First-principles data

ZnHfN2 (P3m1) by r²SCAN (remark: signs depend on the cell's orientation) → r22^el 0.68 pm/V, r51^el -0.30 pm/V, r33^el -0.42 pm/V, r13^el -0.25 pm/V
LiBiMnBr6 (P-31c) by HSE → calculated VBM–CBM gap 4.1 eV
Ce2ZrS5 (Pnma) by r²SCAN → hole effective mass along b 4.0 mₑ, hole eff. mass (c direction) 12 mₑ
Pr2Rh3Ge (R-3m) by r²SCAN (remark: metallic, and in good metals electrons carry most of the heat) → ratio of bulk to shear moduli (K/G) 3.18, compressional wave velocity 4.45 km/s, transverse wave speed cT 2.09 km/s, mean sound velocity vm 2.36 km/s, Debye temperature 264 K, minimum phonon thermal conductivity 0.68 W/(m·K)
W3Te2Se4 (P-6m2), selenium-on-tungsten antisite defect, site 1a at 0 0 0 by r²SCAN+rVV10 with HSE06 band edges → number of unpaired electrons in the +2 charge state 0.00, number of unpaired electrons in the 0 charge state 0.00, number of unpaired electrons in the -1 charge state 1, number of unpaired electrons in the -2 charge state 0.00
PbTiO3/Ba0.5Sr0.5TiO3 on PbTiO3(001) by a dielectric-dependent hybrid with spin–orbit coupling → valence-band offset (PbTiO3 minus Ba0.5Sr0.5TiO3) 0.806 eV, calculated energy gap of PbTiO3 2.467 eV, calculated energy gap of Ba0.5Sr0.5TiO3 3.290 eV
double perovskite barium holmium tantalate by HSE (remark: 4f levels left out) → calculated VBM–CBM gap 5.0 eV
tin(II) metaphosphate (C2/c) by r²SCAN → per-atom electron population of the occupied Sn(5s) states 1.8, occupied Sn 5s band center relative to the valence band maximum -3.55 eV, per-atom electron population of the occupied Sn(5p) states 0.8, occupied Sn 5p band center relative to the valence band maximum -5.14 eV, per-atom electron population of the occupied P(3p) states 1.1, occupied P 3p band center relative to the valence band maximum -6.98 eV